First-principles data

| formula | symmetry | functional | result |
|---|---|---|---|
| Rb2AsS3 | C2/m, #12 | r2SCAN+rVV10 | shear modulus 5 GPa; Young's modulus 14 GPa |
| H-lanthanum borate | P21/m, #11 | r²SCAN | electron mass (along b) 1.9 m_e; electron mass (at 3° from the normal to the ab plane) 2.8 m_e; electron mass (at 3° from a) 9.1 m_e |